DFT results

Formula; Symmetry; System; Functional; Remark; Result
orthorhombic CsRbAu2Se2; No. 38; -; r2SCAN+rVV10; -; "electron DOS effective mass 0.72 m_0; effective density of states in the conduction band at 300 K 1.5e+19 cm⁻³; CB1–CB2 separation 0.18 eV; valence-band hole effective mass 0.94 m_0; valence band DOS mass 1.1 m_0; valence-band effective DOS at 300 K 2.7e+19 cm⁻³"
Mg2Al3B10; P6/mmm; -; r²SCAN; -; "PDOS(E_F) of aluminum 3p orbitals per eV per atom of Al 0.042; PDOS(E_F) of boron 2p orbitals per eV per atom of B 0.097"
Sn2Sb2Te5; P-3m1; -; LDA; doubtful: the gap is so narrow that the bands may be inverted; CBM effective mass 0.12 m_0
monoclinic NiSnSb; No. 14; -; r²SCAN; -; "elastic shear modulus 27 GPa; Young's modulus 74 GPa"
In2Sn2S5; C2/m; -; r2SCAN+rVV10 shifted to the HSE06 gap; -; "calculated absorption onset relative to the band gap 0.17 eV; E_onset (direct absorption, α = 10/μm) 2.18 eV; direct-transition absorption coefficient α(589 nm) 8.4 per μm; limiting efficiency of a 0.5-micrometre-thick solar cell based on the direct absorption spectrum 22.4 %"
tetragonal MgGa2SiAs4; No. 121; -; HSEsol; -; static dielectric constant ε_0 11.9
tetragonal Li2EuGeS4; No. 121; -; r2SCAN and HSE06; -; "maximum longitudinal piezoelectric stress coefficient 0.17 C/m²; maximum longitudinal piezoelectric strain coefficient 2.9 pC/N; highest piezoelectric d constant for shear deformation 14.4 pC/N; hydrostatic d coefficient magnitude 0.0 pC/N; maximum longitudinal piezoelectric voltage coefficient g_33* 33.6 mV m/N; largest electromechanical coupling k_t² 0.5 %"
orthorhombic Ba2PuO3N; No. 71; -; r²SCAN; -; "number of electrons in occupied 2p states per O atom 5.0; normalized first moment of the occupied O 2p projected density of states about the VBM -2.84 eV; number of electrons in occupied 2p states per N atom 3.8; normalized first moment of the occupied N 2p projected density of states about the VBM -2.31 eV"
tetragonal AgHg2AlS4; No. 121; Sr_Ag center, in the growth limit that most favours this defect; r2SCAN with HSE06 band edges; -; "E_f(q = +1, E_F = E_VBM) -0.21 eV; E_f(q = 0, E_F = E_VBM) 1.34 eV"
tetragonal SrCu2F8; No. 97; (001)-oriented surface, outermost layer half a layer of Cu, subsurface 4 F; r²SCAN; -; γ_surf 0.42 J m-2
tetragonal LaMgGe; No. 129; -; r²SCAN; -; "number of electrons in occupied 4p states per Ge atom 3.6; germanium 4p band centre (filled states only, Fermi level at zero) -2.56 eV"
tetragonal PdF2; -; -; r²SCAN; -; "electron DOS effective mass 1.9 m_0; effective density of states in the conduction band at 300 K 6.6e+19 cm⁻³; gap to the next-higher conduction band in the same spin channel 0.44 eV; valence-band hole effective mass 2.0 m_0; valence band DOS mass 6.1 m_0; valence-band effective DOS at 300 K 3.8e+20 cm⁻³"
trigonal BaGa2Si2; No. 164; -; GGA-PBEsol; -; "density of states N(E) averaged over approximately E_F ± 0.2 eV 0.257 states/eV per atom; isotropically averaged Drude plasma energy 2.990 eV; ω_p (basal plane) 3.278 eV; Drude plasma energy ħω_p along the c axis 2.307 eV; direction-averaged ρλ 35.26 10⁻¹⁶ Ω m²; bulk resistivity × MFP, basal plane 31.13 10⁻¹⁶ Ω m²"
orthorhombic Mg14ZnSb; No. 38; -; r²SCAN; -; "real relative permittivity (n² − k²) at 633 nm -31; imaginary permittivity ε″ at 633 nm 17"
triclinic Ba2Fe3HP6O22; No. 2; -; r2SCAN+U; -; "number of electrons in occupied 3p states per P atom 1.1; normalized first moment of the occupied P 3p projected density of states about the VBM -5.18 eV; number of electrons in occupied 2p states per O atom 5.1; normalized first moment of the occupied O 2p projected density of states about the VBM -2.87 eV"
orthorhombic Ca3MgO4; No. 47; -; r²SCAN; -; "electron m* (∥ b) 0.48 m_0; effective electron mass in the a direction 0.73 m_0; electron effective mass along [001] 0.96 m_0"
monoclinic Ag2CdSiTe2Se2; No. 5; V_Si center; r2SCAN+rVV10 with HSE06 band edges; -; "number of unpaired spins in charge state +2 0.00; number of unpaired spins in charge state 0 0.00; number of unpaired spins in charge state -1 1"
tetragonal MoPd3Pt4; No. 139; -; r²SCAN; -; formation energy -0.16 eV/atom
monoclinic Li2Co(SO4)2; -; -; r2SCAN+U; -; "u_rms(S) along a at 298 K 0.079 Å; r.m.s. amplitude of vibration of sulfur parallel to the b axis at 298 K 0.079 Å; S c-axis RMS displacement at 298 K 0.085 Å; u_rms(O) along a at 298 K 0.108 Å; r.m.s. amplitude of vibration of oxygen parallel to the b axis at 298 K 0.100 Å; O c-axis RMS displacement at 298 K 0.109 Å"
orthorhombic ordered Sr1.5Ca0.5Ge; No. 72; -; r2SCAN shifted to the HSE06 gap; -; "calculated absorption onset relative to the band gap 0.24 eV; E_onset (direct absorption, α = 10/μm) 1.36 eV; direct-transition absorption coefficient α(589 nm) 49 per μm; limiting efficiency of a 0.5-micrometre-thick solar cell based on the direct absorption spectrum 21.5 %"
triclinic C9H11Br2NO2; No. 2; -; HSE; -; calculated band-gap energy 4.08 eV
orthorhombic W2Nb; No. 65; -; r²SCAN; -; volume per atom 16.5 A^3/atom
monoclinic C9S; No. 12; -; r2SCAN+rVV10; -; volume per atom 10.4 A^3/atom
tetragonal RbBa4Sb3O; No. 140; hole carriers; HSE06 + SOC; -; "600 K Seebeck coefficient when doped to 1e+18 carriers per cubic centimeter 673 μV/K; 600 K Seebeck coefficient when doped to 1e+19 carriers per cubic centimeter 475 μV/K; 600 K Seebeck coefficient when doped to 1e+20 carriers per cubic centimeter 281 μV/K; 600 K Seebeck coefficient when doped to 1e+21 carriers per cubic centimeter 100 μV/K"
tetragonal PdAg2Zn3; No. 123; -; r²SCAN; -; volume per atom 15.0 A^3/atom
rhombohedral CdSnF6; No. 148; electron carriers; HSE06 + SOC; -; "300 K Seebeck coefficient when doped to 1e+18 carriers per cubic centimeter -410 μV/K; 300 K Seebeck coefficient when doped to 1e+19 carriers per cubic centimeter -219 μV/K; 300 K Seebeck coefficient when doped to 1e+20 carriers per cubic centimeter -72 μV/K"
rhombohedral Sr3Pt7Si2; No. 166; -; r²SCAN; -; "shortest Pt–Si bond length 2.39 Å; NN Pt–Pt separation 2.80 Å; shortest Sr–Si bond length 3.27 Å; shortest Sr–Pt bond length 3.32 Å"
stannite Ag2ZnSnTe4; -; -; HSE; doubtful: it includes the strain energy of another functional's geometry; formation energy -0.31 eV/atom
MoCu2; C2/c; -; GGA-PBEsol; -; "density of states N(E) averaged over approximately E_F ± 0.2 eV 0.676 states/eV per atom; shear modulus (VRH average) 42.79 GPa; Hill-averaged Young's modulus 120.0 GPa; isotropically averaged Drude plasma energy 3.514 eV; direction-averaged ρλ 13.62 10⁻¹⁶ Ω m²; ν (Hill average) 0.402"
triclinic NbSb7F40; No. 2; (001)-oriented surface; r2SCAN+rVV10; -; γ_surf 0.14 J m-2
Mn3Cu; C2/m; -; r²SCAN; -; bulk modulus K 93 GPa
triclinic Mg2Ti3O8; No. 2; -; PBE0; -; formation energy -3.11 eV/atom